Computed values

BaNi2Ga5 (space group Immm); GGA-PBEsol (remark: without LO-TO splitting); highest-frequency Γ mode without LO–TO splitting: 308 cm^-1
SrMoN3 (space group P1); r²SCAN (remark: without LO-TO splitting); highest-frequency Γ mode without LO–TO splitting: 976 cm^-1